First-principles data

Q: What does r2SCAN meta-GGA give for ScTi2B2N2 in R-3m, no. 166?
A: The bulk elastic modulus is 256 GPa.

Task: estimate the r2SCAN meta-GGA result for Sc5Ni4Zn in P4/mmm, no. 123.
Answer: bulk elastic modulus 107 GPa

Task: estimate the r2SCAN meta-GGA result for CaTiGeO5 in C2/c, no. 15.
Answer: bulk elastic modulus 123 GPa

Q: What does PET-OMat-S (machine-learned potential) give for RbKZn2Sb2 in P-3m1, no. 164?
A: The bulk elastic modulus is 23 GPa.